Simulation summary

Formula	Space group	System	Method	Result
alpha-AlF3	R-3c	interstitial Fe	HSE06	emission width at 300 K (hole capture at charge +1) 0.80 eV
Ba₃Bi₃Pt₂	Cmcm	-	r²SCAN+rVV10	interband ε2 (0.5 eV) 28; interband ε2 (0.75 eV) 17; interband ε2 (1 eV) 14; interband ε2 (1.25 eV) 12; interband ε2 (1.5 eV) 12; interband ε2 (2 eV) 9.6
Co₃Pd	Immm	-	GGA-PBEsol	magnetic moment 1.38 μB/atom
RbS₄Y	P4/nbm	temp. 300 K	r²SCAN	median free path (heat carriers) 15 nm; median speed (heat carriers) 2.5 km/s; median lifetime (heat carriers) 6.3 ps
ScAl3Ge3	R-3	-	r²SCAN	interband ε2 (0.5 eV) 4.1; interband ε2 (0.75 eV) 6.4; interband ε2 (1 eV) 12; interband ε2 (1.25 eV) 20; interband ε2 (1.5 eV) 19; interband ε2 (2 eV) 19
BSe	P-3m1	-	LDA	computed smallest direct gap 2.893 eV
SrPtZn	P-6m2	-	r²SCAN	states at Fermi level with spin-orbit coupling 0.38 per eV per atom
CaLa7Sc8O24	Pm	-	r²SCAN	mean Bader charge (Ca) 1.61 e; mean Bader charge (La) 2.13 e; mean Bader charge (Sc) 2.07 e; mean Bader charge (O) -1.38 e